- Cu14ZnGe (Amm2), neutral Cu vacancy (site 2 of 7), 48-atom cell: r²SCAN DOS near EF (about ±0.4 eV) 0.301 states/eV per atom
- YTa3O9 (P21/m), O vacancy, site 2e at 0.1 0.25 0.98: DD-RSH-CAM (remark: further charges may be stable; By its imaginary polar vibration the perfect crystal would distort at 0 K, and these numbers are for the undistorted form) (2+/+) CTL above the VBM 5.60 eV, (2+/+) CTL below the CBM 0.38 eV
- hexagonal Co (0001)/Nb3Sn (111) stack: r²SCAN+rVV10 ideal work of separation 3.52 J m-2, d_min (film–substrate) 2.37 Å, work function of Co minus that of Nb3Sn 1.28 eV
- (11-20)-oriented Pd2AgCuIn surface (R3m), slab thickness = 4.3 Å: N12 (remark: doubtful: it includes the strain energy of another functional's geometry) surface formation energy 1.12 J m-2